First-principles data

Compound, Symmetry, Case, Theory, Remark, Result
romarchite (SnO), -, H–Y defect pair (H_i–Y_Sn), r²SCAN, at or just beyond a band edge in HSE06, (2+/0) level relative to the valence band maximum -0.36 eV
As8Te3, R-3m, -, r2SCAN+rVV10, -, unscreened Drude plasma energy 1.53 eV; unscreened plasma energy (minimum over polarisation directions) 1.28 eV; solar energy absorption of an opaque layer 34 %; VLT (10 nm film) 9 %; mean imaginary part of the interband dielectric function from 800 to 2500 nm 46
(101)-oriented PtSi3P2 surface, P1, -, r²SCAN, may be polar, γ_surf 1.46 J/m2
Au3SiBi, Imma, -, r²SCAN, -, Au 5d projected DOS at the Fermi level (states/eV per Au atom) 0.083; Si 3p projected DOS at the Fermi level (states/eV per Si atom) 0.40; Bi 6s projected DOS at the Fermi level (states/eV per Bi atom) 0.009; Bi 6p projected DOS at the Fermi level (states/eV per Bi atom) 0.30
Cs2Pt3S4, Fmmm, -, r2SCAN+rVV10 and r2SCAN, -, strongest IR peak position 283 cm^-1; intensity of the strongest IR band 157 km/mol; infrared intensity sum 521 km/mol; largest ωLO among the polar modes 316 cm^-1
InGaS3, Cmc2_1, -1.5% biaxial strain in the (010) plane, PET-OMat-S+D3(BJ) (machine-learned potential), -, atomic volume 21.8 Å³/atom
Hf0.6La0.4O1.54N0.17/GaN gate stack, -, -, r2SCAN with hybrid band edges, a learned potential made the glass; this method failed a lab check: barrier for electrons, conduction-edge offset (Hf0.6La0.4O1.54N0.17 relative to GaN) 1.65 eV
Bi2OSe2, P4/nmm, -, r2SCAN shifted to the HSE06 gap + spin-orbit coupling, -, calculated offset of the absorption onset above the band gap 0.00 eV; α_direct at λ = 589 nm 52 per μm; photovoltaic efficiency limit of a 0.5 μm film from direct optical transitions 15.0 %